Computed values

We ran isotropic Eliashberg theory in r2SCAN on NbTc₂Ge (Fm3̄m, cubic) and found that its superconducting temperature by isotropic Eliashberg theory is 0.0 K.

We ran isotropic Eliashberg theory in r2SCAN on HgSn₃SbAs (P2₁/m, monoclinic) and found that its superconducting temperature by isotropic Eliashberg theory is 5.0 K.

We ran isotropic Eliashberg theory in PBEsol on YPt₇Ge₂ (I4/mmm, tetragonal) and found that its superconducting temperature by isotropic Eliashberg theory is 0.0 K.